Simulation summary

rMS-RPBEl run on tetragonal Ag₂InBS₄ (space group I-4), +3% biaxial strain in the (001) plane, other dimensions held finished: energy relative to the unstrained structure = 14.20 meV per atom, mean in-plane stress (negative in compression) = 3.516 GPa
r2SCAN meta-GGA run on M'-type YTaO₄, -1% biaxial strain in the (010) plane finished: energy relative to the unstrained structure = 2.826 meV per atom, mean in-plane stress (negative in compression) = -3.735 GPa
GGA-PBEsol run on orthorhombic Sc₂S₂Te (space group Immm), +3% biaxial strain in the (100) plane finished: energy relative to the unstrained structure = 15.85 meV per atom, mean in-plane stress (negative in compression) = 3.311 GPa
GGA-PBEsol run on orthorhombic BaSrPbF₆ (space group Imm2), -2% uniaxial strain along [100] finished: energy relative to the unstrained structure = 1.690 meV per atom, uniaxial stress σ (positive in tension) = -1.422 GPa
GFN1-xTB (tight binding) run on wurtzite GaN (space group P63mc), +2% biaxial strain in the (10-10) plane, other dimensions held finished: energy relative to the unstrained structure = 7.286 meV per atom, mean in-plane stress (negative in compression) = 4.274 GPa
DFT-LDA run on monoclinic AgCNS, +4.5% shear strain between [010] and [100] finished: energy relative to the unstrained structure = 2.655 meV per atom, shearing stress (τ) = 1.174 GPa
PET-OMat-S (machine-learned potential) run on orthorhombic Fe₄Co₃PdB₄ (space group Amm2), +3.6% shear strain between [100] and [010] finished: energy relative to the unstrained structure = 3.747 meV per atom, shearing stress (τ) = 3.562 GPa
GGA-PBEsol run on TiO₂(B), +1% uniaxial strain along [010] finished: energy relative to the unstrained structure = 0.895 meV per atom, uniaxial stress σ (positive in tension) = 2.434 GPa
r2SCAN meta-GGA run on Hf₃TiS₈, two-dimensional crystal, -1.5% biaxial strain in its plane finished: energy relative to the unstrained structure = 5.612 meV per atom, mean in-plane stress (σxx + σyy)/2 (negative in compression) = -1.656 N/m
r2SCAN meta-GGA run on monoclinic LuBiO₄ (space group P2₁/c), -1% uniaxial strain along [001] finished: energy relative to the unstrained structure = 0.809 meV per atom, uniaxial stress σ (positive in tension) = -2.009 GPa
MACE-MPA-0 (machine-learned potential) run on tetragonal Y₂ScInN₄ (space group P4/mmm), -1.5% biaxial strain in the (001) plane finished: energy relative to the unstrained structure = 7.167 meV per atom, mean in-plane stress (negative in compression) = -5.908 GPa
MACE-MPA-0 (machine-learned potential) run on tetragonal Zr₅Cu₃ (space group P4/mmm), +1.5% biaxial strain in the (001) plane, other dimensions held finished: energy relative to the unstrained structure = 6.007 meV per atom, mean in-plane stress (negative in compression) = 3.325 GPa
DFT-LDA run on cubic MoNiAl₂ (space group Fm-3m), +3% biaxial strain in the (001) plane (remark: doubtful) finished: energy relative to the unstrained structure = 16.26 meV per atom
SevenNet-0 (machine-learned potential) run on monoclinic CdMnTe₂ (space group Cm), +2% biaxial strain in the (001) plane, other dimensions held finished: energy relative to the unstrained structure = 6.672 meV per atom, mean in-plane stress (negative in compression) = 1.526 GPa
PET-OMat-S (machine-learned potential) run on rhombohedral ZnO (space group R3m), +4.5% uniaxial strain along [0001] finished: energy relative to the unstrained structure = 12.13 meV per atom, uniaxial stress σ (positive in tension) = 7.313 GPa
r²SCAN+SOC run on tetragonal Ga₂Se₂Te (space group I4₁md), -0.5% uniaxial strain along [001] finished: energy relative to the unstrained structure = 0.093 meV per atom, uniaxial stress σ (positive in tension) = -0.204 GPa
PET-OMat-S (machine-learned potential) run on trigonal Pb₂GeSn (space group P3m1), -1.6% biaxial strain in the (0001) plane finished: energy relative to the unstrained structure = 3.804 meV per atom, mean in-plane stress (negative in compression) = -1.042 GPa
MACE-MPA-0 (machine-learned potential) run on ScGaAl2N4 (space group P3m1), -1% uniaxial strain along [0001] finished: energy relative to the unstrained structure = 0.797 meV per atom, uniaxial stress σ (positive in tension) = -2.137 GPa
optB88-vdW run on orthorhombic GeSiC (space group Imm2), +1.5% uniaxial strain along [100] finished: energy relative to the unstrained structure = 2.532 meV per atom, uniaxial stress σ (positive in tension) = 3.701 GPa
CHGNet 0.3.0 (machine-learned potential) run on tetragonal Pt₈NiPd (space group P4/m), -0.8% biaxial strain in the (001) plane finished: energy relative to the unstrained structure = 0.671 meV per atom, mean in-plane stress (negative in compression) = -0.802 GPa
SevenNet-l3i5+D3(BJ) (machine-learned potential) run on orthorhombic CuNiSbS₃ (space group P2₁2₁2₁), -0.5% biaxial strain in the (001) plane (remark: doubtful: it relaxed to a cell whose proportions differ from the given one's by over 8%) finished: energy relative to the unstrained structure = 0.186 meV per atom, mean in-plane stress (negative in compression) = -0.331 GPa
r2SCAN meta-GGA run on delafossite ScCuO2 (space group R-3m), +4.5% biaxial strain in the (0001) plane, other dimensions held finished: energy relative to the unstrained structure = 41.82 meV per atom, mean in-plane stress (negative in compression) = 10.96 GPa
GGA-PBEsol run on rhombohedral NaBiHf₂O₆ (space group R3), +3% uniaxial strain along [11-20], other dimensions held (remark: doubtful: two programs disagree under PBEsol) finished: energy relative to the unstrained structure = 8.395 meV per atom
SevenNet-0 (machine-learned potential) run on ZrSnSi2O8 (space group I-4), -1.5% biaxial strain in the (001) plane finished: energy relative to the unstrained structure = 5.713 meV per atom, mean in-plane stress (negative in compression) = -6.057 GPa
PET-OMat-S (machine-learned potential) run on Sn2GePb5 (space group Pm), +3% biaxial strain in the (001) plane finished: energy relative to the unstrained structure = 11.62 meV per atom, mean in-plane stress (negative in compression) = 1.516 GPa
DFT-LDA run on β-GaSe (space group P63/mmc), -0.75% uniaxial strain along [1-100] finished: energy relative to the unstrained structure = 0.448 meV per atom, uniaxial stress σ (positive in tension) = -0.696 GPa
PET-OMAD-S+D3(BJ) (machine-learned potential) run on Al2BAs3 (space group I-4m2), +1.5% biaxial strain in the (001) plane, other dimensions held finished: energy relative to the unstrained structure = 4.826 meV per atom, mean in-plane stress (negative in compression) = 2.604 GPa
rev-vdW-DF2 run on orthorhombic TaNbBi₂ (space group Pmm2), +2% biaxial strain in the (010) plane, other dimensions held finished: energy relative to the unstrained structure = 12.35 meV per atom, mean in-plane stress (negative in compression) = 3.953 GPa
GGA-PBEsol run on cubic Cs₃TeO₄F (space group P-43m), +3% biaxial strain in the (111) plane, other dimensions held finished: energy relative to the unstrained structure = 6.911 meV per atom, mean in-plane stress (negative in compression) = 1.299 GPa
Tersoff (force field) run on orthorhombic SiGe (space group Fmmm), -1.5% biaxial strain in the (001) plane, other dimensions held (remark: doubtful: it relaxed to a cell whose proportions differ from the given one's by over 8%) finished: energy relative to the unstrained structure = 6.706 meV per atom, mean in-plane stress (negative in compression) = -3.280 GPa
MACE-MPA-0 (machine-learned potential) run on orthorhombic TaNbMo₈ (space group Cmmm), -1% biaxial strain in the (001) plane finished: energy relative to the unstrained structure = 4.375 meV per atom, mean in-plane stress (negative in compression) = -4.423 GPa
MACE-MPA-0 (machine-learned potential) run on Y2Pt3PdAl2 (space group P3m1), -1.5% uniaxial strain along [0001], other dimensions held finished: energy relative to the unstrained structure = 2.369 meV per atom, uniaxial stress σ (positive in tension) = -2.673 GPa